formula; symmetry; case; method; remark; cell volume per atom [Å³/atom]
Na2LaBiTeS3; Pm, no. 6; -; r2SCAN+rVV10+SOC; -; 27
BaPd4SbAs2; P4/mmm, no. 123; -; r2SCAN; -; 21
Zr8C3ON3; R-3m; -; r2SCAN; -; 13
Fr2NaAmCl6; Fm-3m, no. 225; -; r2SCAN+rVV10; -; 32
Na3Sr2TaO6; C2/m, no. 12; -; PBE0; -; 14
ordered AlAs0.8Sb0.2; Imm2, no. 44; under biaxial strain of +3.6% in the (001) plane; r2SCAN; -; 25
SrNi6Sn6; Immm, no. 71; -; r2SCAN; -; 17
KLiSn2Br6; R3; -; r2SCAN+D3(BJ)-ATM; -; 33
Ag2Zn3Ga3; R32, no. 155; -; PBEsol; -; 16
Cr2Co3Ir3; Fmmm, no. 69; -; r2SCAN; doubtful; 13
AgHf4S8; R-3m, no. 166; -; r2SCAN; -; 23
K2MnBr4; P21/m; -; r2SCAN+U+rVV10; -; 33
Gd3AlC; Pm-3m, no. 221; -; HSEsol; -; 24
Zn2V4O9; C2/c; -; r2SCAN+U; -; 10
TbNi2Ge2; I4/mmm, no. 139; -; r2SCAN; -; 16
ReW3Se7Te; P3m1; -; optB88-vdW; -; 22